Within r²SCAN+rVV10, La5Si3 [P63/mcm] (remark: the magnetic order is undecided) is found to have a total spin moment per formula unit of 2.43 μB.
Within r²SCAN+U, Li2CrO2F [P-3m1] is found to have a magnetic moment per formula unit of 0.00 μB.
TmAg4Ga [P63mc] was studied in r2SCAN meta-GGA (remark: 4f moments left out), where its total magnetic moment equals 0.00 μB/formula unit.
MgBe2O3 (magnesium beryllium oxide) [Imm2, no. 44] was studied in HSE06 hybrid DFT, where its magnetic moment equals 0.00 μB per formula unit.
Within DFT (PBEsol), Ru2Co3Ni [P3m1] (remark: another spin order may be lower) is found to have a total magnetic moment of 5.02 μB/formula unit.
Within LDA (VWN), LaSb2FeO6 [R3, no. 146] (remark: another spin order may be lower) is found to have a total magnetic moment of 5.0 μB per formula unit.
SrMg3P (strontium magnesium phosphide) [Pm-3m, no. 221] was studied in r2SCAN meta-GGA, where its total magnetic moment equals 0.00 μB/formula unit.
Within r2SCAN meta-GGA, Li2Ag2O3 (lithium silver oxide) [P-1, no. 2] is found to have a net magnetic moment of 0.00 μB per formula unit.